Within r2SCAN+rVV10, Br₄ClLaO₄ (Pc, #7) is found to have a cell volume V of 397.4 Å³ and a number of formula units Z of 2.
Within r2SCAN+rVV10, AlMg₂ScSe₅ (P3̄m1, #164) is found to have a cell volume V of 409.9 Å³ and a number of formula units Z of 2.
ClI₂Rb₃ (P3̄m1, #164) was studied in hybrid DFT (HSE06), where its cell volume V (Z = 1) equals 277.4 Å³ and its volume per atom equals 46.23 Å³.
Within r2SCAN+rVV10, HfSiS (P4/nmm) is found to have a cell volume V of 99.00 Å³ and a number of formula units Z of 2.
Within DFT (r2SCAN), Br₃Na₂Tl (Immm, #71) is found to have a cell volume V of 363.4 Å³ and a number of formula units Z of 2.
B1 indium(III) nitride was studied in GFN1-xTB (tight binding), where its cell volume V equals 114.8 Å³, its number of formula units Z equals 4 and its volume per atom equals 14.35 Å³.
NbCl₄ (niobium tetrachloride) (C2/m, #12) was studied in PBE+D3(BJ), where its cell volume V (Z = 4) equals 481.2 Å³.
Cd₂HgMgTe₄ (P3m1, #156) was studied in r2SCAN+D3(BJ), where its cell volume V equals 274.8 Å³, its number of atoms in the cell equals 8 and its volume per atom equals 34.35 Å³.
Within DFT (PBEsol), Cs₂I₆LiLu (I4/mmm, #139) is found to have a cell volume V of 803.4 Å³, a number of formula units Z of 2 and a volume per atom of 40.17 Å³.
Within hybrid DFT (HSE06), Ir₃NiRu₂Sc₆ (C2/m, #12) is found to have a cell volume V (Z = 2) of 389.9 Å³.
Al₄Rh₂Si₂Sr (P4/mmm, #123) was studied in DFT (r2SCAN), where its cell volume V equals 151.4 Å³ and its number of formula units Z equals 1.
Within DFT (r2SCAN), As₄Be₈CdNi₁₂Rb (Pmmm, #47) is found to have a cell volume V (26 atoms) of 336.2 Å³.
Within PET-MAD-S 1.6 (machine-learned potential), AsCaFZn (P4/nmm, #129) is found to have a cell volume V of 139.3 Å³ and a number of formula units Z of 2.
MgSiN₂ (magnesium silicon nitride) (P6̄m2, #187) was studied in DFT (PBE), where its cell volume V equals 40.12 Å³ and its number of formula units Z equals 1.
Within DFT (r2SCAN), V3Ni10Cu5Pb2 (P-4m2) is found to have a cell volume V of 263.0 Å³, a number of formula units Z of 1 and a volume per atom of 13.15 Å³.
L12 MnNi₃ was studied in DFT (PBEsol), where its cell volume V (4 atoms) equals 43.02 Å³.